When CuHf2As3 (space group P-4m2, No. 115) (in the unit cell of CuHf2Sb3) is calculated with HSE06, the lowest optical phonon at the zone centre (negative if imaginary) is 39.30 cm⁻¹.
We ran r2SCAN on TaFe4Pd (space group F-43m) and found that its lowest optical phonon at the zone centre (negative if imaginary) is 131.9 cm⁻¹.
We ran SevenNet-0+D3(BJ) (machine-learned potential) on Cs2YbCl4 (space group I4/mmm, No. 139) (+1.5% (001) biaxial strain, out-of-plane dimension fixed) and found that its lowest optical phonon at the zone centre (negative if imaginary) is 29.78 cm⁻¹.
We ran rVV10 on SnBi2Se2Te2 (space group R3m) (-0.8% biaxial strain in the (0001) plane) and found that its lowest optical phonon at the zone centre (negative if imaginary) is 30.36 cm⁻¹.
We ran HSE06 on CdIr2Sn2 (space group P-3m1) (+2% biaxial strain in the (0001) plane) and found that its lowest optical phonon at the zone centre (negative if imaginary) is 68.49 cm⁻¹.
When cubic AlSb (+1% uniaxial deformation along [110]) is calculated with HSE06, the lowest optical phonon at the zone centre (negative if imaginary) is 317.4 cm⁻¹.
When Ga3AlPAs3 (space group Pmm2, No. 25) is calculated with PET-OMAD-S (machine-learned potential), the lowest optical phonon at the zone centre (negative if imaginary) is 64.14 cm⁻¹.
We ran PET-MAD-S 1.6 (machine-learned potential) on Sc2TiRu3Si3 (space group Amm2, No. 38) and found that its lowest optical phonon at the zone centre (negative if imaginary) is 147.9 cm⁻¹.
We ran HSE06 on Y2GeS (space group R-3m, No. 166) and found that its lowest optical phonon at the zone centre (negative if imaginary) is 130.2 cm⁻¹.
When CaY5Ru4 (space group P4/mmm, No. 123) is calculated with PBEsol, the lowest optical phonon at the zone centre (negative if imaginary) is 31.78 cm⁻¹.
When YPd2Al (space group P63/mmc, No. 194) (at p = 9 GPa) is calculated with r2SCAN, the lowest optical phonon at the zone centre (negative if imaginary) is 84.20 cm⁻¹.
When Pd3In (space group Pm-3m) (+0.75% biaxial strain in the (111) plane) is calculated with LDA, the lowest optical phonon at the zone centre (negative if imaginary) is 125.3 cm⁻¹.
We ran PBEsol on RuPt3 (space group P4/mmm) and found that its lowest optical phonon at the zone centre (negative if imaginary) is 86.17 cm⁻¹.
We ran PET-MAD-S 1.6 (machine-learned potential) on Ga5As4Sb (space group I-4m2, No. 119) and found that its lowest optical phonon at the zone centre (negative if imaginary) is 55.85 cm⁻¹.
We ran PBEsol on Ta4GaGeC2 (space group P-6m2, No. 187) and found that its lowest optical phonon at the zone centre (negative if imaginary) is 69.75 cm⁻¹.
When In3AlSe6 (space group R3, No. 146) (in the unit cell of In3AlS6) is calculated with MACE-MPA-0 (machine-learned potential), the lowest optical phonon at the zone centre (negative if imaginary) is 40.00 cm⁻¹.